Simulation summary

According to r²SCAN, LiCuS$_{4}$ (Pna2$_{1}$, no. 33) has a width of the clear window above the lowest plasmon of 0.00 eV, a width of the hyperbolic range of photon energy of 0.00 eV, a chroma C* of 24, a lightness L* of 41, a redness a* of 24 and a yellowness b* of -2.
At the r²SCAN level, KCu2S2 (I4/mmm) shows a width of the clear window above the lowest plasmon of 0.47 eV, a width of the hyperbolic range of photon energy of 0.08 eV, a chroma C* of 35, a lightness L* of 54, a redness a* of -20 and a yellowness b* of 29.
According to r2SCAN+rVV10, RbScBrCl$_{2}$ (Cmcm, no. 63) has a width of the clear window above the lowest plasmon of 3.79 eV, a width of the hyperbolic range of photon energy of 1.44 eV, a chroma C* of 13, a lightness L* of 31, a redness a* of 13 and a yellowness b* of 2.